Computed values

We ran r2SCAN+D4 on BiPSeS3 (space group P-1, No. 2) and found that its volume of the conventional unit cell is 310.8 Å³, its number of formula units Z is 2 and its volume per atom is 25.90 Å³.

We ran r2SCAN meta-GGA on barium magnesium oxide (Ba3MgO4) (space group P6_3/mmc, No. 194) and found that its unit-cell volume (Z = 2) is 298.0 Å³.

When TaMn2 (space group P63/mmc) is calculated with DFT (PBEsol), the unit cell volume is 151.9 Å³ and the number of formula units Z is 4.

We ran r2SCAN+U on CeFe(PO4)2 (space group P-3, No. 147) and found that its unit cell volume (12 atoms) is 146.4 Å³.

When Hf2Ti2BiSb (space group I4mm) is calculated with r2SCAN meta-GGA, the conventional cell volume is 249.0 Å³ and the number of formula units Z is 2.

When beta′-MgAg is calculated with B3LYP, the cell volume V is 37.90 Å³ and the number of formula units Z is 1.

We ran r2SCAN+rVV10 on potassium yttrium manganese sulfide (K4Y3MnS8) (space group R-3m, No. 166) and found that its cell volume V (hexagonal axes) is 1175 Å³, its number of formula units Z is 3 and its volume per atom is 24.47 Å³.

When PdO2 (space group Fm-3m) is calculated with DFT (PBE), the volume of the unit cell is 125.4 Å³ and the number of atoms in the cell is 12.